First-principles data

- B-ditantalum pentoxide: r2SCAN+rVV10 maximum acousto-optic figure of merit M_2 for longitudinal waves 4.92 10⁻¹⁵ s³/kg, maximum Brillouin figure of merit n⁷p²/(ρv) 267 10⁻⁹ m² s/kg, pressure derivative of the average refractive index (dn/dP) 3.01 10⁻³ per GPa, maximum stress-optic constant C 11.06 per TPa